formula	space group	case	method	result
alpha-O	C2/m	at 1.5 GPa	DFT-LDA	min. optical phonon freq. at Γ (imag. as negative) 168.2 cm⁻¹
CaSn2Te3	Immm, #71	-	r2SCAN+rVV10	average vibrational frequency of the calcium atoms 155 cm⁻¹; average vibrational frequency of the tin atoms 71 cm⁻¹; average vibrational frequency of the tellurium atoms 85 cm⁻¹
Ru2GaB	Cmcm, #63	-	r2SCAN meta-GGA	intensity reflection coefficient at 450 nm 52 %; intensity reflection coefficient at 550 nm 50 %; intensity reflection coefficient at 633 nm 53 %; intensity reflection coefficient at 650 nm 52 %
Ag2HgSiSe4	Pmn21, #31	-	SevenNet-0 (machine-learned potential)	VRH shear modulus G 9.40 GPa; VRH Young's modulus 26.31 GPa; ν (Hill average) 0.399; speed of sound (longitudinal, polycrystalline) 3.088 km/s; S-wave velocity of the polycrystalline material 1.265 km/s; Debye temperature from elastic constants 142.3 K